Calculated properties

Compound; Symmetry; System; Functional; Remark; Result
two-layer pseudowollastonite (CaSiO3); -; F_O, Wyck. 8f, x/a = 0.23, y/b = 0.4, z/c = 0.39; r2SCAN with HSE06 band edges; -; emission linewidth at 300 K for hole capture by the -1 charge state 0.93 eV
La3YO6; Ia-3; V_O; r2SCAN with HSE06 band edges; further charges may be stable; emission linewidth at 300 K for hole capture by the +1 charge state 0.50 eV
In2Ti2O7; C2/m; N on O's site, site 4i at 0.43 0 0.73; r2SCAN with HSE06 band edges; -; PL FWHM (300 K, electron capture, initial charge 0) 0.69 eV
delafossite AgScO2; R-3m; V_Sc; r2SCAN with HSE06 band edges; further charges may be stable; PL FWHM (300 K, electron capture, initial charge -2) 0.45 eV
Rb2Li2SiO4; P-1; N_O, 2i Wyckoff site with reduced coordinates (0.14, 0.36, 0.61); r2SCAN with HSE06 band edges; -; emission linewidth at 300 K for hole capture by the -1 charge state 0.73 eV
Nb3SBr7; P3m1; O_Br, 3d site at (0.83, 0.17, 0.73); r2SCAN+rVV10 with HSE06 band edges; -; emission linewidth at 300 K for hole capture by the -1 charge state 0.32 eV
MgMoO4·H2O; P-1; Li on Mg's site; r2SCAN with HSE06 band edges; -; PL FWHM (300 K, electron capture, initial charge 0) 1.16 eV
Aurivillius-phase SrBi2Ta2O9; Cmc2_1; Li_Sr; r2SCAN with HSE06 band edges; -; PL FWHM (300 K, electron capture, initial charge 0) 0.69 eV
double perovskite Ba2DySbO6; -; F_O; r2SCAN with HSE06 band edges; -; emission linewidth at 300 K for hole capture by the -1 charge state 0.77 eV
HgZn2Se3; Cc; Se on Zn's site, site 4a at 0.0 0.42 0.0; r2SCAN+rVV10 with HSE06 band edges; -; PL FWHM (300 K, electron capture, initial charge +1) 0.35 eV
CaMgSe2; R-3m; Pr_Ca; r2SCAN with HSE06 band edges; further charges may be stable; emission linewidth at 300 K for hole capture by the 0 charge state 0.33 eV
2H-MoS2; P6_3/mmc; Bi_S; DFT-HSE06; -; PL FWHM (300 K, electron capture, initial charge 0) 0.17 eV